{"formula": "V2Pd8In", "sg": "#12", "xc": "r²SCAN", "V/N [Å^3/atom]": 15.1}
{"formula": "KCe2Br7", "sg": "Cmmm", "xc": "r2SCAN+U", "E_hull [meV per atom]": 70, "ρ_calc [g/cm³]": 3.67}
{"formula": "MgBe2Se3", "sg": "#9", "xc": "r²SCAN", "ρ_calc [g/cm³]": 3.88, "energy relative to competing phases [meV per atom]": 51, "cohesive energy [eV/atom]": 3.88}
{"formula": "LiTlPo", "sg": "#129", "xc": "HSE06", "computed smallest valence-to-conduction band separation at the same k-point [eV]": 1.67, "bandgap calculated with spin–orbit coupling (SOC) [eV]": 0.70, "computed lowest direct energy gap with spin–orbit effects [eV]": 1.10}
{"formula": "Tl2HfTe3O12", "sg": "#166", "xc": "r²SCAN", "E_hull [meV per atom]": 0.0, "cohesive energy [eV/atom]": 4.37, "ρ_calc [g/cm³]": 7.11, "SOC-corrected formation energy [eV/atom]": -1.481}
{"formula": "amorphous Ga13Ge25Se62", "xc": "r2SCAN+rVV10", "remark": "a learned potential made the glass", "harmonic lattice specific heat C_V at 100 K [kJ/(kg K)]": 0.220, "harmonic lattice specific heat C_V at 150 K [kJ/(kg K)]": 0.267, "harmonic lattice specific heat C_V at 200 K [kJ/(kg K)]": 0.290, "harmonic lattice specific heat C_V at 250 K [kJ/(kg K)]": 0.302, "harmonic lattice specific heat C_V at 300 K [kJ/(kg K)]": 0.309, "harmonic lattice specific heat C_V at 400 K [kJ/(kg K)]": 0.317}
{"formula": "InPaI6", "sg": "#12", "xc": "r2SCAN+rVV10 shifted to the HSE06 gap", "static refractive index n(0)": 2.31, "high-frequency dielectric constant": 5.35, "index of refraction at 589 nm": 2.81, "long-wavelength birefringence": 0.228, "589 nm birefringence": 0.727, "threshold energy for direct absorption of 1 per micrometer [eV]": 2.10}
{"formula": "Ba2SnTe2S2", "sg": "#11", "xc": "r2SCAN+rVV10", "number of 5p electrons per barium atom in filled states": 6.0, "band center ε_5p − E_VBM of occupied Ba states [eV]": -12.97, "number of 5s electrons per tin atom in filled states": 1.3, "band center ε_5s − E_VBM of occupied Sn states [eV]": -8.28, "number of 5p electrons per tin atom in filled states": 2.3, "number of 5s electrons per tellurium atom in filled states": 1.8}
{"formula": "Zr2Fe2Ir2GaAl", "sg": "P-4m2", "xc": "r²SCAN", "bulk elastic modulus [GPa]": 172}
{"formula": "LaWBO6", "sg": "#4", "case": "valence-band holes", "xc": "r2SCAN + SOC", "thermoelectric power at 600 K and a carrier density of 1e+18 cm⁻³ [μV/K]": 824, "thermoelectric power at 600 K and a carrier density of 1e+19 cm⁻³ [μV/K]": 625, "thermoelectric power at 600 K and a carrier density of 1e+20 cm⁻³ [μV/K]": 427, "thermoelectric power at 600 K and a carrier density of 1e+21 cm⁻³ [μV/K]": 233}
{"formula": "YWC2", "sg": "#62", "xc": "r2SCAN + SOC", "remark": "The undoped crystal's own electrons and holes change the coefficient by 10 μV/K or more up to 10²¹ per cm³ at 300 K, up to 10²¹ at 600 K and up to 10²¹ at 900 K, and the second set's often at heavier doping and lower temperature too. Those values, of which some even have their sign reversed, hang on the overlap, and on giving electrons and holes the same relaxation time. r2SCAN can close a real gap. HSE06 gives these bands no gap", "Seebeck tensor component S_bb at 300 K without doping [μV/K]": 4, "Seebeck tensor component S_bb at 900 K without doping [μV/K]": 9}
{"formula": "rutile MgF2", "sg": "#136", "case": "sheared by +1.5% between the [001] and [110] axes", "xc": "PBEsol", "wavenumber of the lowest-lying optical phonon at the Brillouin zone centre (negative if imaginary) [1/cm]": 84.35, "direction-averaged lattice contribution to the thermal conductivity at 300 K [W m⁻¹ K⁻¹]": 20.06, "in-plane (⊥ c) lattice thermal conductivity at 300 K [W m⁻¹ K⁻¹]": 16.66, "κ_L along the c axis at 300 K [W m⁻¹ K⁻¹]": 26.87, "average lattice thermal conductivity of the isotopically pure crystal at 300 K [W m⁻¹ K⁻¹]": 20.34, "measured": "unstrained MgF2 (P42/mnm): thermal conductivity 14.65 W/(m K) (polycrystal, 329 K, hot-pressed), thermal conductivity 21 W/(m K) (single crystal, in the basal plane), thermal conductivity 30 W/(m K) (single crystal, along c)"}
{"formula": "BaCuRuF7", "sg": "Cc", "xc": "r²SCAN", "effective electron mass at 3° to the c direction [m_0]": 16, "m_e* (3° from a*) [m_0]": 22}
{"formula": "rutile GeO2", "sg": "P42/mnm", "case": "interstitial H next to interstitial H", "xc": "HSE06", "pair binding energy for Fermi level at the valence band maximum (energy cost of separating the pair) [eV]": -0.26, "pair binding energy for Fermi level in the middle of the gap (energy cost of separating the pair) [eV]": -0.26, "pair binding energy for Fermi level at the conduction band minimum (energy cost of separating the pair) [eV]": -0.26, "pair binding energy for neutral pair from neutral constituents (energy cost of separating the pair) [eV]": -0.26}
{"formula": "C10H17NO3S", "sg": "P-1", "xc": "r2SCAN + SOC", "r2SCAN band gap with spin-orbit coupling [eV]": 4.38}
{"formula": "BaTi3(BO3)4", "sg": "#5", "xc": "r2SCAN+U", "elastic constant C46 [GPa]": -3.0}
{"formula": "Sc5Zr4N10", "sg": "C2/m", "xc": "r²SCAN", "modulus of rigidity [GPa]": 151, "modulus of elasticity [GPa]": 367, "Poisson's ratio σ": 0.22, "ρ_calc [g/cm³]": 5.25, "incompressibility K [GPa]": 215, "universal anisotropy index A^U": 0.02}
{"formula": "Ag2ZnSnS4", "sg": "#82", "case": "Sn antisite on the Zn site", "xc": "r2SCAN with HSE06 band edges", "remark": "further charges may be stable", "zero-phonon line for hole capture in charge state +1 [eV]": 0.90, "Franck–Condon shift for hole capture at charge +1 [eV]": 0.46, "avg. phonon energy (h⁺ capture at q = +1) [meV]": 30, "lower limit of the Huang-Rhys parameter for hole capture at q = +1": 15.3, "classical energy barrier for hole capture by multiphonon emission at charge +1 [eV]": 0.10, "emission peak energy for radiative hole capture in charge state +1 [eV]": 0.44}
{"formula": "ErS contact on AlGaN2(10-10)", "xc": "r²SCAN", "specific interfacial energy [J/m^2]": 0.70}
{"formula": "amorphous Zn51In49 oxide", "xc": "r²SCAN", "remark": "a learned potential made the glass", "static dielectric constant ε_0": 14.4}
{"formula": "Ca2PuO5", "sg": "#15", "xc": "r2SCAN+U", "E_hull [meV per atom]": 21, "ρ_calc [g/cm³]": 5.60}
{"formula": "RbF2", "sg": "#139", "xc": "vdW-DF3-opt2", "computed energy gap [eV]": 0.00}
{"formula": "RhPd2Al4", "sg": "Cmmm", "xc": "r²SCAN", "imaginary part of the interband dielectric function at 3 eV": 5.6, "imaginary part of the interband dielectric function at 5 eV": 7.3}
{"formula": "Ca2RuCl6", "sg": "C2/m", "case": "neutral Ru vacancy", "xc": "r²SCAN", "remark": "unsure", "ΔM_tot per vacancy [Bohr magnetons]": 0.00}
{"formula": "Ni5Au3", "sg": "#65", "xc": "r²SCAN", "ρ_calc [g/cm³]": 13.9}
{"formula": "AgAu2PS4", "sg": "#23", "xc": "r2SCAN+rVV10", "V/N [Å^3/atom]": 21.4}
{"formula": "Na2CaGe6O14", "sg": "C2", "xc": "r²SCAN", "energy offset between the first and second valence bands [eV]": 0.01}
{"formula": "Y3CrAl3Si2", "sg": "P-62m", "xc": "r²SCAN", "⟨V_Bader⟩(Y) [Å³]": 15.8, "⟨V_Bader⟩(Cr) [Å³]": 20.6, "⟨V_Bader⟩(Al) [Å³]": 16.2, "⟨V_Bader⟩(Si) [Å³]": 29.9}
{"formula": "SrF4", "sg": "#12", "case": "conduction electrons", "xc": "r2SCAN + SOC", "remark": "The electrons are so heavy that they may hop rather than move in bands, which the calculation assumes", "maximum power factor divided by relaxation time at 300 K [×10¹⁰ W/(m K² s)]": 28, "maximum power factor divided by relaxation time at 600 K [×10¹⁰ W/(m K² s)]": 21, "maximum power factor divided by relaxation time at 900 K [×10¹⁰ W/(m K² s)]": 16}
{"formula": "KRaAmWO6", "sg": "F-43m", "xc": "r²SCAN", "formation energy per atom [eV/atom]": -2.76}
{"formula": "NiV5S8", "sg": "#216", "xc": "r²SCAN", "magnetic polarization J [T]": 0.43}
{"formula": "C22H16Cl2CuN8O8", "sg": "#2", "xc": "r2SCAN+rVV10", "magnetic polarization J [T]": 0.020}